When Sn$_{2}$Ta$_{2}$Se$_{7}$Te [Pm] is calculated with r2SCAN+D3(BJ), the formation energy is -0.56 eV per atom.
When SrBiCoSbO$_{6}$ [Pc] is calculated with r2SCAN+U, the formation energy is -1.91 eV per atom.
We ran r2SCAN on Mo2Co6P3 [Pmmn] and found that its formation energy is -0.33 eV per atom.
We ran HSE06 on HfAuNiZn [F-43m] and found that its formation energy is -0.36 eV per atom.
When HfOs [Pm-3m] is calculated with r2SCAN, the formation energy is -0.77 eV per atom. When HfOs (Pm-3m) is measured, the formation enthalpy is -93.4 kJ/mol.
We ran r2SCAN on Cr$_{2}$NiIr [Pmm2] and found that its formation energy is -0.09 eV per atom.
We ran r2SCAN on MgPd$_{7}$Sb$_{2}$ [I4/mmm] and found that its formation energy is -0.46 eV per atom.
We ran r2SCAN+rVV10 on Rb$_{2}$NaInBr$_{6}$ [I4/m] and found that its formation energy is -1.59 eV per atom.
We ran PBEsol on Hg$_{2}$Zn$_{4}$SeTe$_{5}$ [P3m1] and found that its formation energy is -0.32 eV per atom.
We ran r2SCAN on Mn$_{6}$GaGe [P4/mmm] (remark: not the ground state; doubtful: it relaxed to a cell whose proportions differ from the given one's by over 8%) and found that its formation energy is -0.08 eV per atom.
We ran r2SCAN+U on BaInVF$_{6}$ [P3m1] and found that its formation energy is -3.24 eV per atom.
We ran r2SCAN on Ir$_{3}$Zn$_{8}$ [C2/m] and found that its formation energy is -0.24 eV per atom.
We ran r2SCAN+rVV10 on double perovskite LiSr$_{2}$ReO$_{6}$ [I4/m] and found that its formation energy is -2.63 eV per atom.
We ran r2SCAN on Ti$_{3}$Ni$_{4}$Ge$_{2}$Si$_{2}$ [Immm] and found that its formation energy is -0.73 eV per atom.
We ran r2SCAN on LaPd$_{4}$Al$_{3}$ [R$\bar{3}$m] and found that its formation energy is -0.90 eV per atom.
When CsRbGeS3 [C2/m] is calculated with r2SCAN+rVV10, the formation energy is -1.15 eV per atom.